{"formula": "Sr6CaSn(BO3)6", "sg": "R-3", "xc": "DFT-r2SCAN", "strongest infrared line wavenumber [1/cm]": 1176, "absolute infrared intensity of the most intense band [km/mol]": 6398, "total integrated IR intensity [km/mol]": 22700, "frequency of the highest polar LO mode [1/cm]": 1373}
{"formula": "CsTaB2O6", "sg": "Pmn21", "xc": "DFT-r2SCAN", "strongest infrared line wavenumber [1/cm]": 1329, "absolute infrared intensity of the most intense band [km/mol]": 4231, "total integrated IR intensity [km/mol]": 14437, "frequency of the highest polar LO mode [1/cm]": 1533}
{"formula": "thenardite-type Cd2SiO4", "xc": "DFT-r2SCAN", "strongest infrared line wavenumber [1/cm]": 871, "absolute infrared intensity of the most intense band [km/mol]": 869, "total integrated IR intensity [km/mol]": 4256, "frequency of the highest polar LO mode [1/cm]": 971}
{"formula": "ErPtSb", "sg": "F-43m", "xc": "DFT-r2SCAN", "strongest infrared line wavenumber [1/cm]": 130, "absolute infrared intensity of the most intense band [km/mol]": 78.1, "total integrated IR intensity [km/mol]": 112, "frequency of the highest polar LO mode [1/cm]": 152}
{"formula": "Mg2CdTe3", "sg": "Cc", "xc": "r2SCAN+rVV10 and r2SCAN", "strongest infrared line wavenumber [1/cm]": 245, "absolute infrared intensity of the most intense band [km/mol]": 272, "total integrated IR intensity [km/mol]": 1285, "frequency of the highest polar LO mode [1/cm]": 281}
{"formula": "NaTl3Cu4Te2O12", "sg": "C2/m", "xc": "r2SCAN and HSE06", "strongest infrared line wavenumber [1/cm]": 459, "absolute infrared intensity of the most intense band [km/mol]": 2357, "total integrated IR intensity [km/mol]": 11968, "frequency of the highest polar LO mode [1/cm]": 712}
{"formula": "Li4TeO5", "sg": "P-1", "xc": "DFT-r2SCAN", "strongest infrared line wavenumber [1/cm]": 362, "absolute infrared intensity of the most intense band [km/mol]": 732, "total integrated IR intensity [km/mol]": 5760, "frequency of the highest polar LO mode [1/cm]": 797}
{"formula": "CuFeTeO6", "sg": "P4_2nm", "xc": "r2SCAN+U and HSE06", "strongest infrared line wavenumber [1/cm]": 452, "absolute infrared intensity of the most intense band [km/mol]": 2649, "total integrated IR intensity [km/mol]": 9302, "frequency of the highest polar LO mode [1/cm]": 736}
{"formula": "NaErO2", "sg": "C2/c", "xc": "DFT-r2SCAN", "strongest infrared line wavenumber [1/cm]": 294, "absolute infrared intensity of the most intense band [km/mol]": 736, "total integrated IR intensity [km/mol]": 2478, "frequency of the highest polar LO mode [1/cm]": 594}
{"formula": "NH4Ni(HCO2)Cl2", "sg": "C2/c", "xc": "r2SCAN+U+rVV10 and HSE06", "strongest infrared line wavenumber [1/cm]": 3096, "absolute infrared intensity of the most intense band [km/mol]": 1947, "total integrated IR intensity [km/mol]": 7785, "frequency of the highest polar LO mode [1/cm]": 3422}
{"formula": "TiRhAs (titanium rhodium arsenide)", "sg": "F-43m", "xc": "DFT-r2SCAN", "strongest infrared line wavenumber [1/cm]": 254, "absolute infrared intensity of the most intense band [km/mol]": 1362, "total integrated IR intensity [km/mol]": 1456, "frequency of the highest polar LO mode [1/cm]": 304}
{"formula": "Sn2Nb2O7", "sg": "C2/m", "xc": "DFT-r2SCAN", "strongest infrared line wavenumber [1/cm]": 550, "absolute infrared intensity of the most intense band [km/mol]": 4239, "total integrated IR intensity [km/mol]": 15809, "frequency of the highest polar LO mode [1/cm]": 855}